Simulation summary

Rb2MoOCl5 (I4mm) by r2SCAN+U+rVV10 => atomic volume 26.2 Å^3/atom
FeSi₄P₄ (P1, triclinic) by r2SCAN + SOC (remark: The undoped crystal's own electrons and holes change the coefficient by 10 μV/K or more up to 10¹⁸ per cm³ at 900 K, and the second set's often at heavier doping and lower temperature too. Those values hang on the gap, and on giving electrons and holes the same relaxation time. r2SCAN usually makes a gap too narrow. HSE06 gives these bands a gap of 1.76 eV) => electrical conductivity per relaxation time σ/τ of the undoped material in its most conductive direction at 600 K 0.00012 ×10¹⁸ per Ω m s, electrical conductivity per relaxation time σ/τ of the undoped material in its most conductive direction at 900 K 0.013 ×10¹⁸ per Ω m s, undoped conductivity-to-relaxation-time ratio in the second most conductive principal direction at 600 K 5.5e-05 ×10¹⁸ per Ω m s, undoped conductivity-to-relaxation-time ratio in the second most conductive principal direction at 900 K 0.0069 ×10¹⁸ per Ω m s, undoped electrical conductivity over relaxation time along the third principal axis at 600 K 3.2e-05 ×10¹⁸ per Ω m s, undoped electrical conductivity over relaxation time along the third principal axis at 900 K 0.0043 ×10¹⁸ per Ω m s
NaCrP₂Se₆ (C2, monoclinic) by r2SCAN+rVV10 => average spin moment per Cr atom including induced moments 3 μ_B
sodium yttrium protactinium selenide Na₃Y₂PaSe₆ (C2/m, monoclinic) by r2SCAN+rVV10 => 4d-projected local density of states at the Fermi level per eV per yttrium atom 0.73, 6d-projected local density of states at the Fermi level per eV per protactinium atom 0.48, 5f-projected local density of states at the Fermi level per eV per protactinium atom 2.38, 4p-projected local density of states at the Fermi level per eV per selenium atom 0.056